Compound & Space group & System & Functional & Remark & Result \\
\hline
tetragonal GaPt$_2$Hf$_2$Sb & #122 & - & r²SCAN+SOC & The undoped crystal's own electrons and holes change the coefficient by 10 μV/K or more up to 10¹⁸ per cm³ at 900 K, and the second set's often at heavier doping and lower temperature too. Those values hang on the gap, and on giving electrons and holes the same relaxation time. HSE06 gives these bands a gap of 1.20 eV & electrical conductivity per relaxation time σ/τ of the undoped material at 600 K 0.00048 ×10¹⁸ per Ω m s; electrical conductivity per relaxation time σ/τ of the undoped material at 900 K 0.023 ×10¹⁸ per Ω m s \\
(Gd$_x$Y$_{1-x}$)$_2$Ti$_2$O$_7$ (x = 0.75) & #227 & chemically disordered alloy & r²SCAN & - & mean magnitude of m$_s$(Gd) inside atomic spheres 6.82 μB \\
orthorhombic Rh$_2$Mo & #62 & (001) face, slab thickness = 8.2 Å & PET-OMat-S (machine-learned potential) & - & specific surface energy 2.69 J/m² \\
C11b Ni$_2$Ta & - & - & MS2 & doubtful: it includes the strain energy of another functional's geometry & formation enthalpy -0.28 eV/atom \\
orthorhombic PtCa$_2$O$_4$ & #65 & temp. 600 K & r²SCAN & - & median v$_g$ of heat-carrying phonons along the direction of lowest κ 2.2 km s⁻¹; median lifetime of phonons carrying heat along the worst-conducting direction 9.2 ps \\
tetragonal silver aluminum telluride (110)/rhombohedral germanium telluride (11$\bar{2}$0) junction & - & - & r²SCAN+rVV10 & - & W$_{sep}$ 0.664 J/m²; shortest interatomic distance across the interface 2.65 Å; interface dipole barrier 0.0283 eV \\
tetragonal Ni$_6$TiSi & #123 & - & BLYP & - & mean atomic volume 11.8 Å³/atom \\
AsBr6Rb3 & #14 & - & r²SCAN+rVV10 & - & ΔE$_{hull}$ 43 meV atom⁻¹; cohesive energy of the solid 2.82 eV/atom; mass density 3.73 g/cc \\